DFT results

tetragonal BaPtSi3 (I4mm, no. 107) / DFT (PBEsol) / a-axis length: 4.384 Å / lattice constant c: 9.978 Å / crystallographic density Dx: 7.217 g/cm^3 / average nearest-neighbour interatomic distance: 2.623 Å / min. internuclear distance: 2.445 Å; vs observed: a = 4.409, c = 10.013 Å (BaNiSn3 type)
cubic LaLuCo4 (F-43m, no. 216) / DFT (r2SCAN) / heat of formation: 0.00 eV atom⁻¹